DFT results

F<sub>3</sub>Ni (Pm-3m) / PBEsol / bulk modulus B<sub>0</sub> 115 GPa